- NdCuGa3 (I4mm): r2SCAN heat of formation -0.6 eV atom⁻¹
- monoclinic RbHSe (P2₁/m): r2SCAN+rVV10 heat of formation -0.8 eV atom⁻¹
- tetragonal Li₂MgH₄ (I4/mmm): r2SCAN crystal density 1.06 g/cm³, E_hull (compound itself excluded from the hull) 35 meV/atom, cohesive energy 2.38 eV atom⁻¹
- tetragonal KNaTe (P4/nmm): PET-OMat-S (machine-learned potential) lowest Γ-point phonon frequency excluding acoustic modes (imaginary reported as negative) 59.37 cm-1, Tr(κL)/3 at room temperature 1.105 W/mK, phonon thermal conductivity perpendicular to the c-axis at room temperature 1.256 W/mK, κL,c(300 K) 0.804 W/mK, mean phonon thermal conductivity κph at room temperature, excluding phonon-isotope scattering 1.111 W/mK